{"formula": "wurtzite ZnO", "case": "vacancy–N complex (Va_{Zn}–N_{O})", "xc": "HSE06", "remark": "N_O–v_Zn can rearrange into a lower defect", "complex binding energy (N_{O}^{+} + Va_{Zn}^{0} → (N_{O}-Va_{Zn})^{+}, energy cost of separating the pair) [eV]": 4.00, "complex binding energy (N_{O}^{0} + Va_{Zn}^{2-} → (N_{O}-Va_{Zn})^{2-}, energy cost of separating the pair) [eV]": 0.70}